{"compound": "LuAlO3", "space_group": "R3m", "method": "SevenNet-0+D3(BJ) (machine-learned potential)", "cell volume V (hexagonal axes, Z = 3) [Å³]": 150.6}
{"compound": "Bi4InCuBa4", "space_group": "P-1", "method": "DFT (r2SCAN)", "cell volume (60 atoms) [Å³]": 2312}
{"compound": "RuFeYB2", "space_group": "I-4m2", "method": "DFT (r2SCAN)", "conventional cell volume (10 atoms) [Å³]": 130.3, "volume per atom [Å³]": 13.03}
{"compound": "Hf8Sb3As", "space_group": "Amm2", "method": "DFT (PBEsol)", "volume of the conventional unit cell [Å³]": 497.5, "number of formula units Z": 2, "volume per atom [Å³]": 20.73}
{"compound": "Sc3Li3Ge2As", "space_group": "P-62m", "method": "DFT (PBEsol)", "volume of the conventional unit cell (Z = 1) [Å³]": 152.5}
{"compound": "Al6Os", "space_group": "Cmcm", "method": "DFT (r2SCAN)", "cell volume V (Z = 4) [Å³]": 436.2, "volume per atom [Å³]": 15.58}
{"compound": "Ga4SiO8", "space_group": "C2/m", "method": "DFT (r2SCAN)", "conventional cell volume (Z = 2) [Å³]": 271.7}
{"compound": "Al6NbTa", "space_group": "C2/m", "method": "DFT (r2SCAN)", "unit cell volume [Å³]": 251.2, "number of formula units Z": 2}
{"compound": "RaBe2AsP", "space_group": "Cmcm", "method": "hybrid DFT (HSE06)", "cell volume V (Z = 4) [Å³]": 391.2, "volume per atom [Å³]": 19.56}
{"compound": "BaGe2As2", "space_group": "P42mc", "method": "DFT (r2SCAN)", "volume of the conventional unit cell [Å³]": 537.8, "number of atoms in the cell": 20, "volume per atom [Å³]": 26.89}
{"compound": "Tl2Ba2CaCu2O8", "space_group": "I4/mmm", "method": "r2SCAN+D3", "unit cell volume (30 atoms) [Å³]": 437.4}
{"compound": "TaMnCoAl", "space_group": "F-43m", "method": "DFT (r2SCAN)", "cell volume (Z = 4) [Å³]": 205.1}
{"compound": "Al2Ga4O9", "space_group": "C2/m", "method": "hybrid DFT (HSE06)", "volume of the conventional unit cell (Z = 4) [Å³]": 604.2}
{"compound": "BeLi2GeO4", "space_group": "I-4", "method": "PBE0", "cell volume (Z = 2) [Å³]": 149.0, "volume per atom [Å³]": 9.310}
{"compound": "BiCsS2", "space_group": "R3m", "method": "WC", "conventional cell volume (hexagonal axes) [Å³]": 356.4, "number of atoms in the cell": 12}
{"compound": "Al3InAs4", "space_group": "I-42m", "method": "PET-OMat-S+D3(BJ) (machine-learned potential)", "volume of the unit cell [Å³]": 384.6, "number of formula units Z": 2, "volume per atom [Å³]": 24.04}
{"compound": "BiSn6Au3Sb2", "space_group": "C2/m", "method": "PET-OMat-S (machine-learned potential)", "volume of the unit cell [Å³]": 644.5, "number of atoms in the cell": 24}
{"compound": "Li4F3", "space_group": "P4/mmm", "method": "DFT (r2SCAN)", "unit cell volume [Å³]": 68.95, "number of atoms in the cell": 7}
{"compound": "VHfSb", "space_group": "I4/mmm", "method": "rSCAN", "cell volume [Å³]": 229.4, "number of formula units Z": 4}
{"compound": "Ru2La3Ge3", "space_group": "C2/m", "method": "PET-OMAD-S (machine-learned potential)", "volume of the unit cell (Z = 2) [Å³]": 362.2, "volume per atom [Å³]": 22.64}
{"compound": "GaCoGe2", "space_group": "Cmcm", "method": "DFT (r2SCAN)", "cell volume V (Z = 4) [Å³]": 237.9, "volume per atom [Å³]": 14.87}
{"compound": "L21 AlNi2Ta", "method": "WC", "cell volume V (Z = 4) [Å³]": 208.7}
{"compound": "Mg4SSe3", "space_group": "Amm2", "method": "TM", "cell volume [Å³]": 399.7, "number of formula units Z": 2}
{"compound": "Ca3Fr4Cl10", "space_group": "I4/mmm", "method": "r2SCAN+rVV10", "volume of the unit cell (Z = 2) [Å³]": 1125, "volume per atom [Å³]": 33.09}
{"compound": "Ni7AgIn4", "space_group": "Imm2", "method": "MACE-MPA-0 (machine-learned potential)", "conventional cell volume (Z = 2) [Å³]": 355.7, "volume per atom [Å³]": 14.82}
{"compound": "InScAl2N4", "space_group": "I-4m2", "method": "PBE+D2", "conventional cell volume [Å³]": 166.3, "number of formula units Z": 2}
{"compound": "Ga6RuLa2", "space_group": "Fm-3m", "method": "DFT (r2SCAN)", "unit cell volume (Z = 4) [Å³]": 718.2}
{"compound": "Mg2In6Sn", "space_group": "C2/m", "method": "r2SCAN+rVV10", "volume of the conventional unit cell [Å³]": 438.3, "number of atoms in the cell": 18}
{"compound": "wurtzite ZnS", "space_group": "P63mc", "method": "DFT (r2SCAN)", "conventional cell volume [Å³]": 78.35, "number of formula units Z": 2}
{"compound": "Cr2SiO6", "space_group": "P42/mnm", "method": "hybrid DFT (HSE06)", "cell volume [Å³]": 157.1, "number of formula units Z": 2}
{"compound": "TaW3", "space_group": "P4/nmm", "method": "SevenNet-0 (machine-learned potential)", "volume of the unit cell [Å³]": 133.0, "number of atoms in the cell": 8}
{"compound": "Ba2ZnPBi", "space_group": "Ima2", "method": "PET-OMat-S (machine-learned potential)", "conventional cell volume (Z = 4) [Å³]": 682.4}